{"compound": "monoclinic Y6C3S2", "space_group": "C2/m", "method": "r²SCAN", "stiffness matrix element C44 [GPa]": 65.0, "stiffness matrix element C55 [GPa]": 67.0, "stiffness matrix element C66 [GPa]": 69.3, "stiffness matrix element C15 [GPa]": -10.1, "stiffness matrix element C25 [GPa]": 11.5, "stiffness matrix element C35 [GPa]": 0.7}
{"compound": "triclinic CuTaO3F", "space_group": "P-1", "method": "r²SCAN", "stiffness matrix element C11 [GPa]": 227, "stiffness matrix element C12 [GPa]": 54.6, "stiffness matrix element C13 [GPa]": 81.7, "stiffness matrix element C22 [GPa]": 172, "stiffness matrix element C23 [GPa]": 75.6, "stiffness matrix element C33 [GPa]": 306}
{"compound": "orthorhombic Sr2ScRhO5", "space_group": "Cmc2_1", "method": "r²SCAN", "stiffness matrix element C11 [GPa]": 233, "stiffness matrix element C12 [GPa]": 71.4, "stiffness matrix element C13 [GPa]": 62.9, "stiffness matrix element C22 [GPa]": 259, "stiffness matrix element C23 [GPa]": 79.3, "stiffness matrix element C33 [GPa]": 88.6}
{"compound": "Ca2Al3Ge", "space_group": "Pmm2", "method": "r²SCAN", "stiffness matrix element C11 [GPa]": 130, "stiffness matrix element C12 [GPa]": 24.4, "stiffness matrix element C13 [GPa]": 41.8, "stiffness matrix element C22 [GPa]": 49.3, "stiffness matrix element C23 [GPa]": 21.4, "stiffness matrix element C33 [GPa]": 142}